CsNaTiO3 (space group Cmcm), electrons
functional: HSE06 + spin-orbit coupling
Seebeck coefficient at 300 K (doping 1e+18 per cm³): -572 μV/K
Seebeck coefficient at 300 K (doping 1e+19 per cm³): -375 μV/K
Seebeck coefficient at 300 K (doping 1e+20 per cm³): -191 μV/K
Seebeck coefficient at 300 K (doping 1e+21 per cm³): -72 μV/K

silver permanganate (space group P21/c), Ag self-interstitial
functional: r²SCAN with HSE06 band edges
transition level above valence band (+1/0): 1.26 eV
transition level below conduction band (+1/0): 0.18 eV

Na2LiAs2 (space group C2/m)
functional: r2SCAN
wavelength (dip in reflectance): 690 nm
reflectance (dip in reflectance): 14 %

Ca2GaTaO6 (space group C2/m)
functional: r2SCAN
nearest neighbours (Ga–O): 1.97 Å
nearest neighbours (Ta–O): 1.98 Å
nearest neighbours (Ca–O): 2.32 Å

NaPrFeH6 (space group P3m1)
functional: r2SCAN
remark: 4f levels left out
energy above hull: 5 meV/atom
density: 4.46 g/cm³

cubic BAs(110)/orthorhombic BiVO4(010) interface
functional: r²SCAN+rVV10 with HSE06 band edges
valence offset (film less substrate): 2.68 eV
conduction offset (film less substrate): 0.881 eV

BaCaSn (space group Pnma)
functional: r2SCAN
rms displacement at 298 K (Sn, a): 0.112 Å
rms displacement at 298 K (Sn, b): 0.106 Å
rms displacement at 298 K (Sn, c): 0.113 Å

GaSeF (space group Pnnm)
functional: r²SCAN+rVV10
energy of formation: -1.60 eV/atom

L21 YCu2In
functional: r2SCAN
remark: doubtful: two programs disagree under PBEsol
phonon-limited resistivity at 300 K: 17.1 μΩ cm

ScRhGe (space group P-62m)
functional: r2SCAN
remark: metallic, and in good metals electrons carry most of the heat
bulk over shear modulus: 1.97
longitudinal sound speed: 5.89 km/s
transverse sound speed: 3.24 km/s
mean sound speed: 3.61 km/s
Debye temperature: 423 K
minimum lattice thermal conductivity: 1.1 W/(m K)

Sr2CuO3 (space group Immm), -2% uniaxial strain along [001]
functional: r²SCAN+rVV10
density of states within about 0.2 eV of the Fermi level: 0.109 states/eV per atom
energy relative to the unstrained cell: 3.697 meV/atom
uniaxial stress, positive in tension: -4.266 GPa

Sc3Si5 in contact with Si(111), with interfacial Al
functional: r²SCAN with HSE06 band edges
remark: this method failed its lab check
electron barrier: 0.41 eV
hole barrier: 0.71 eV

SrScAu2Ga2 (space group P-3m1)
functional: r2SCAN
permittivity at 633 nm (ε1): 2.5
permittivity at 633 nm (ε2): 18

amorphous In2O3, holes trapped by the film itself, mean over sites
functional: HSE06
remark: this method failed its lab check; a learned potential made the glass
transition level above valence band (+2/+1): 1.71 eV
transition level below conduction band (+2/+1): 0.41 eV
transition level above valence band (+1/0): 0.68 eV
transition level below conduction band (+1/0): 1.44 eV
transition level above valence band (+2/0): 1.19 eV
transition level below conduction band (+2/0): 0.93 eV

CaZn2Ga (space group Amm2)
functional: r2SCAN
reflectance (450 nm): 62 %
reflectance (550 nm): 60 %
reflectance (633 nm): 65 %
reflectance (650 nm): 66 %

Co4Rh5Pt (space group C2221)
functional: r²SCAN+DMFT at 600 K with a fixed double counting
magnetic ions' share of the states at the poorer edge of the gap by DMFT, taken as 0 if there is no gap or a wide band sets it: 0.00 %